DFT results

r2SCAN+D3(BJ)-ATM gives orthorhombic La2OS2 in Ibam a unit-cell volume of 447.0 Å³ and a number of atoms in the cell of 20.

DFT-PBEsol predicts that hexagonal TiPtGe in P63/mmc has a unit-cell volume of 90.59 Å³, a number of atoms in the cell of 6 and a volume per atom of 15.10 Å³.

DFT (r2SCAN) gives tetragonal ordered Na0.4Li1.6O in I4/mmm a conventional cell volume (30 atoms) of 261.9 Å³.

DFT (LDA) predicts that hexagonal IrAl3 in P63/mmc has a unit cell volume of 119.4 Å³ and a number of formula units Z of 2.

r2SCAN+D4 gives orthorhombic Al2NP in Pmn21 a unit-cell volume (8 atoms) of 116.1 Å³.

DFT (r2SCAN) gives Mn2VGa in P4/mmm a cell volume of 55.44 Å³, a number of formula units Z of 1 and a volume per atom of 13.86 Å³.

r2SCAN+D3(BJ)-ATM predicts that orthorhombic In3GaAs3Bi in Amm2 has a volume of the conventional unit cell of 464.5 Å³ and a number of formula units Z of 2.

DFT-PBEsol gives alpha-quartz GeO2 a cell volume of 122.8 Å³ and a number of formula units Z of 3.

DFT (r2SCAN) gives HfTi5N5 in C2/m a cell volume of 236.9 Å³, a number of formula units Z of 2 and a volume per atom of 10.77 Å³.

r2SCAN+rVV10 gives trigonal Bi4InSe7 in P3m1 a unit cell volume (Z = 2) of 699.8 Å³ and a volume per atom of 29.16 Å³.

rigid-ion Morse (force field) gives tetragonal Sr2TiZrO6 in P4/mmm a unit cell volume of 132.1 Å³ and a number of formula units Z of 1.

r2SCAN+rVV10 gives ZrHf5N6 in C2/m a conventional cell volume of 276.6 Å³, a number of atoms in the cell of 24 and a volume per atom of 11.53 Å³.

r2SCAN+D3(BJ) gives Bi2Sb2S3Te3 in P2/m a unit cell volume of 297.8 Å³, a number of atoms in the cell of 10 and a volume per atom of 29.78 Å³.

DFT-PBE gives trigonal Ba2PdCl2 in P-3m1 a conventional cell volume (5 atoms) of 173.5 Å³.

vdW-DF-cx gives rhombohedral CuAlSe2 in R3m a volume of the conventional unit cell (hexagonal axes, 12 atoms) of 268.5 Å³.

r2SCAN+rVV10 predicts that monoclinic AgCo2InTe6 in Cm has a unit cell volume (20 atoms) of 510.2 Å³.